Computed values

Ba4Mg2RhCu (space group P-6m2, #187)
functional: r2SCAN+rVV10
per-atom electron population of the occupied Ba(5p) states: 6.0
occupied Ba 5p band centre relative to EF: -14.44 eV
per-atom electron population of the occupied Rh(4d) states: 9.1
occupied Rh 4d band centre relative to EF: -1.79 eV
per-atom electron population of the occupied Cu(3d) states: 9.9
occupied Cu 3d band centre relative to EF: -3.00 eV

Sr6HoSc(BO3)6 (space group R-3, #148)
functional: r2SCAN meta-GGA
per-atom electron population of the occupied Ho(5d) states: 1.2
band center ε_5d − E_VBM of occupied Ho states: -3.11 eV
per-atom electron population of the occupied Sc(3d) states: 1.2
band center ε_3d − E_VBM of occupied Sc states: -3.24 eV
per-atom electron population of the occupied B(2p) states: 1.0
band center ε_2p − E_VBM of occupied B states: -4.04 eV

V7Au (space group I4/mmm, #139)
functional: r2SCAN meta-GGA
per-atom electron population of the occupied V(3d) states: 4.0
occupied V 3d band centre relative to EF: -1.52 eV
per-atom electron population of the occupied Au(5d) states: 9.4
occupied Au 5d band centre relative to EF: -6.10 eV

Ca2YSbO6 (space group Pc, #7)
functional: r2SCAN meta-GGA
per-atom electron population of the occupied Y(4d) states: 1.2
band center ε_4d − E_VBM of occupied Y states: -2.10 eV
per-atom electron population of the occupied Sb(5s) states: 0.7
band center ε_5s − E_VBM of occupied Sb states: -7.00 eV
per-atom electron population of the occupied Sb(5p) states: 1.0
band center ε_5p − E_VBM of occupied Sb states: -3.88 eV

KV2IO8 (space group C2/m, #12)
functional: r2SCAN meta-GGA
per-atom electron population of the occupied K(3p) states: 6.0
band center ε_3p − E_VBM of occupied K states: -11.76 eV
per-atom electron population of the occupied V(3d) states: 2.9
band center ε_3d − E_VBM of occupied V states: -3.80 eV
per-atom electron population of the occupied I(5p) states: 1.9
band center ε_5p − E_VBM of occupied I states: -7.06 eV

KIn3S5 (space group C2/m, #12)
functional: r2SCAN meta-GGA
per-atom electron population of the occupied K(3p) states: 6.0
band center ε_3p − E_VBM of occupied K states: -13.19 eV
per-atom electron population of the occupied In(5s) states: 0.9
band center ε_5s − E_VBM of occupied In states: -5.60 eV
per-atom electron population of the occupied In(5p) states: 1.5
per-atom electron population of the occupied S(3p) states: 4.7

SrPt2In4 (space group Pnma, #62)
functional: r2SCAN meta-GGA
per-atom electron population of the occupied Pt(5d) states: 9.1
occupied Pt 5d band centre relative to EF: -3.25 eV
per-atom electron population of the occupied In(5s) states: 1.2
occupied In 5s band centre relative to EF: -5.62 eV
per-atom electron population of the occupied In(5p) states: 2.1
occupied In 5p band centre relative to EF: -3.11 eV

ZnCoO(PO4) (space group P-1, #2)
functional: r2SCAN+U
per-atom electron population of the occupied Zn(3d) states: 9.9
band center ε_3d − E_VBM of occupied Zn states: -4.61 eV
per-atom electron population of the occupied Co(3d) states: 6.9
band center ε_3d − E_VBM of occupied Co states: -3.78 eV
per-atom electron population of the occupied P(3p) states: 1.0
band center ε_3p − E_VBM of occupied P states: -5.73 eV

BiBO3 (space group R3m, #160)
functional: r2SCAN meta-GGA
per-atom electron population of the occupied O(2p) states: 5.0
band center ε_2p − E_VBM of occupied O states: -2.97 eV

C12H24HgI2O6 (space group C2/m, #12)
functional: r2SCAN+rVV10
per-atom electron population of the occupied Hg(5d) states: 9.9
band center ε_5d − E_VBM of occupied Hg states: -5.18 eV
per-atom electron population of the occupied H(1s) states: 0.7
band center ε_1s − E_VBM of occupied H states: -5.06 eV
per-atom electron population of the occupied C(2p) states: 2.7
band center ε_2p − E_VBM of occupied C states: -5.34 eV

CuMnTe2 (space group P-4m2, #115)
functional: r2SCAN+rVV10
per-atom electron population of the occupied Te(5p) states: 4.8
occupied Te 5p band centre relative to EF: -2.71 eV

CsNpSe2F (space group P21/m, #11)
functional: r2SCAN+rVV10
per-atom electron population of the occupied Cs(5p) states: 6.0
band center ε_5p − E_VBM of occupied Cs states: -7.75 eV
per-atom electron population of the occupied Np(6d) states: 2.0
band center ε_6d − E_VBM of occupied Np states: -3.37 eV
per-atom electron population of the occupied Np(5f) states: 3.9
band center ε_5f − E_VBM of occupied Np states: -0.85 eV

ordered Ba1.5Sr0.5Ag (space group C2/m, #12)
functional: r2SCAN meta-GGA
per-atom electron population of the occupied Ba(5p) states: 6.0
occupied Ba 5p band centre relative to EF: -14.69 eV
per-atom electron population of the occupied Ag(4d) states: 9.9
occupied Ag 4d band centre relative to EF: -5.07 eV

Nb2Pd8As (space group Immm, #71)
functional: r2SCAN meta-GGA
per-atom electron population of the occupied Nb(4d) states: 4.0
occupied Nb 4d band centre relative to EF: -3.16 eV
per-atom electron population of the occupied Pd(4d) states: 9.2
occupied Pd 4d band centre relative to EF: -3.71 eV
per-atom electron population of the occupied As(4s) states: 1.5
occupied As 4s band centre relative to EF: -12.85 eV

Sc4SbTe3 (space group I4/mmm)
functional: r2SCAN+rVV10
per-atom electron population of the occupied Sc(3d) states: 2.0
occupied Sc 3d band centre relative to EF: -2.84 eV
per-atom electron population of the occupied Sb(5s) states: 1.6
occupied Sb 5s band centre relative to EF: -10.24 eV
per-atom electron population of the occupied Sb(5p) states: 4.1
occupied Sb 5p band centre relative to EF: -3.24 eV

La3Cu2Zn (space group P4/mmm, #123)
functional: r2SCAN meta-GGA
per-atom electron population of the occupied La(5d) states: 2.5
occupied La 5d band centre relative to EF: -1.78 eV
per-atom electron population of the occupied La(4f) states: 0.2
occupied La 4f band centre relative to EF: -1.26 eV
per-atom electron population of the occupied Cu(3d) states: 9.7
occupied Cu 3d band centre relative to EF: -3.01 eV